[r²SCAN] CaNb2O4 (space group Pbcm): vibrational entropy (50 K) = 2.8 J/(mol K), vibrational entropy (100 K) = 17.5 J/(mol K), vibrational entropy (200 K) = 63.7 J/(mol K), vibrational entropy (298 K) = 109.2 J/(mol K), vibrational entropy (600 K) = 213.5 J/(mol K), vibrational entropy (1000 K) = 298.2 J/(mol K)